Computed values

Formula  Space group  System  Method  Remark  Result
Sr2GeO4  P2_1/c, No. 14  Cl_O, 4e Wyckoff site, (x, y, z) = (0.14, 0.17, 0.14)  r2SCAN with HSE06 band edges  -  number of singly occupied orbitals in the +1 charge state 0.00; number of singly occupied orbitals in the 0 charge state 1; number of singly occupied orbitals in the -1 charge state 0.00
AgIBr  P-1, No. 2  -  r2SCAN+rVV10  -  hole effective mass along a direction 19° from [01−1] 0.39 mₑ; hole effective mass along a direction 11° from [1−1−1] 0.72 mₑ; hole effective mass at 16° from the normal to the bc plane 9.2 mₑ
BaPtGaAl2  I4mm, No. 107  -  r2SCAN  -  mean Ba Bader volume 24.8 Å3; mean Pt Bader volume 34.7 Å3; mean Ga Bader volume 26.1 Å3; mean Al Bader volume 11.6 Å3
CaPdO3  C2/m  -  r2SCAN+D3(BJ)-ATM  doubtful  hole effective mass mh* harmonically averaged over directions 2.394 mₑ
Zr3Ti2Bi3  P6_3/mcm, No. 193  -  r2SCAN  -  intraband plasma frequency 2.15 eV; root-mean-square Fermi velocity 2.08 ×10⁵ m/s; figure of merit ρ0λ 26.1 ×10⁻¹⁶ Ω m²; plasma frequency along the direction where it is lowest 1.76 eV; maximum plasma frequency 2.77 eV; figure of merit ρλ along the optimal transport axis 17.6 ×10⁻¹⁶ Ω m²
RhPt2Cu4Ni  I4/mmm, No. 139  -  WC  -  density of electronic states g(E) within roughly 0.2 eV on either side of the Fermi level 1.443 states/eV per atom
BaCO3  Pmmn  electrons  r2SCAN with spin–orbit coupling  -  thermoelectric power at 600 K and a carrier density of 1e+18 cm⁻³ -832 μV/K; thermoelectric power at 600 K and a carrier density of 1e+19 cm⁻³ -634 μV/K; thermoelectric power at 600 K and a carrier density of 1e+20 cm⁻³ -436 μV/K; thermoelectric power at 600 K and a carrier density of 1e+21 cm⁻³ -240 μV/K
K4NpPu3S8  R-3m, No. 166  237Np Mössbauer parameters  r2SCAN+rVV10  -  isomer shift (IS) at the Np site relative to NpAl2 21 mm/s